Calculated properties

Crystal, Symmetry, Theory, Remark, Result
Cs2TiW3O12, #166, DFT-HSE06, -, "unit-cell volume (hexagonal axes, 54 atoms) 807.3 Å³"
BaSrC2O6, #11, r²SCAN+rVV10, -, unit-cell volume (20 atoms) 286.3 Å³
Sr2RhO2S2, #139, DFT-PBEsol, -, unit-cell volume 239.1 Å³; number of atoms in the cell 14
Zr3Ru2Pd, Cmmm, DFT-PBE, -, unit-cell volume (12 atoms) 215.0 Å³
B2 CoHf, -, PET-OMat-S (machine-learned potential), not the ground state, unit-cell volume (Z = 1) 31.49 Å³; volume per atom 15.75 Å³
RuTe2, #162, DFT-r2SCAN, -, unit-cell volume 211.6 Å³; number of atoms in the cell 9
Hf4Fe2PdPtSb4, I-4, DFT-PBEsol, -, unit-cell volume (24 atoms) 466.8 Å³; volume per atom 19.45 Å³
MgZn2Te3, I-4m2, PBE+D3, -, unit-cell volume 365.7 Å³; number of formula units Z 2
Pb4SSeTe2, Cm, PET-OMAD-S (machine-learned potential), -, unit-cell volume 481.9 Å³; number of formula units Z 2
HfS3, #11, MACE-MPA-0+D3(BJ) (machine-learned potential), -, unit-cell volume 157.9 Å³; number of atoms in the cell 8
MnSi, F-43m, DFT-PBE, -, unit-cell volume (8 atoms) 159.0 Å³; volume per atom 19.88 Å³
ZrRu, #63, r²SCAN+rVV10, -, unit-cell volume (16 atoms) 279.3 Å³
Ca2BiI, R-3m, r²SCAN+rVV10, -, unit-cell volume (hexagonal axes) 421.2 Å³; number of atoms in the cell 12
33R-SiC, #160, Tersoff (force field), -, unit-cell volume (hexagonal axes) 683.5 Å³; number of formula units Z 33
Sc5GaN6, #12, DFT-r2SCAN, -, unit-cell volume (Z = 2) 267.9 Å³
ScZrF7, P21212, DFT-r2SCAN, -, unit-cell volume (18 atoms) 238.5 Å³; volume per atom 13.25 Å³
La3Pd2Ag4, C2/m, DFT-r2SCAN, -, unit-cell volume (18 atoms) 429.8 Å³
Pt3AuSi, #129, DFT-r2SCAN, -, unit-cell volume (Z = 2) 158.3 Å³
TiTaNbN3, #44, SevenNet-0 (machine-learned potential), -, unit-cell volume 126.6 Å³; number of atoms in the cell 12
orthorhombic KCN, #59, DFT-HSE06, -, unit-cell volume 138.9 Å³; number of formula units Z 2
CaF2-type CoSi2, -, DFT-PBEsol, -, unit-cell volume (12 atoms) 150.0 Å³
MnFeNi2B3, Pnma, DFT-r2SCAN, -, unit-cell volume (Z = 4) 238.8 Å³; volume per atom 8.530 Å³
Cs3Gd2Br9, #167, PBE+U, -, "unit-cell volume (hexagonal axes, Z = 6) 3441 Å³"
NiAl, #166, PET-OMat-S (machine-learned potential), -, "unit-cell volume (hexagonal axes, Z = 3) 75.33 Å³"
BeZr6I12, #148, r²SCAN+rVV10, -, unit-cell volume (hexagonal axes) 1868 Å³; number of atoms in the cell 57; volume per atom 32.78 Å³
CaYGaSi, #38, PET-MAD-S 1.6 (machine-learned potential), -, unit-cell volume (Z = 2) 190.3 Å³
IrCoSi4, P4/mmm, DFT-PBE, -, unit-cell volume 85.01 Å³; number of formula units Z 1
ZrGa2-type TiAl2, -, SevenNet-l3i5 (machine-learned potential), -, unit-cell volume (Z = 4) 191.4 Å³
CaYBiSe4, #10, r²SCAN+rVV10, -, unit-cell volume (Z = 1) 198.5 Å³; volume per atom 28.35 Å³
In4Al2P3As3, #25, PET-OMat-S (machine-learned potential), -, unit-cell volume 310.1 Å³; number of formula units Z 1; volume per atom 25.84 Å³
MgZr3P, Pm-3m, MS-PBEl, -, unit-cell volume (Z = 1) 118.5 Å³; volume per atom 23.70 Å³
MgCd4S5, R3m, DFT-PBEsol, -, "unit-cell volume (hexagonal axes, 30 atoms) 728.0 Å³"